At the r2SCAN meta-GGA level, CsRbCo2O5 in R3, No. 146 shows a total magnetic moment of 0.00 μB per formula unit.
At the r2SCAN meta-GGA level, TlAuF2 in I4/mcm, No. 140 shows a total magnetic moment of 0.00 μB per formula unit.
According to r2SCAN meta-GGA, Sc2B in P63/mmc, No. 194 (remark: the magnetic order is undecided) has a total magnetic moment of 0.5 μB per formula unit.
According to HSEsol, VPt5 in Cmmm, No. 65 (remark: other calculations of this phase find no net moment) has a total magnetic moment of 1.09 μB per formula unit.